- Cs3Ca2USe6 (C2/m): r2SCAN+rVV10 electron density-of-states effective mass 7.5 m0, N_c at 300 K 5.2e+20 cm⁻³, energy difference from the first conduction band to the next with the same spin 0.00 eV, hole DOS effective mass 21 m0, valence-band effective DOS at 300 K 2.4e+21 cm⁻³, separation of the two highest valence bands in the VBM spin channel 0.26 eV
- Sr2Pd3O8 (C2/m): r2SCAN meta-GGA electron density-of-states effective mass 4.4 m0, N_c at 300 K 2.3e+20 cm⁻³, energy distance from the lowest conduction band to the next 0.22 eV, hole effective mass 4.0 m0, hole DOS effective mass 5.2 m0, valence-band effective DOS at 300 K 2.9e+20 cm⁻³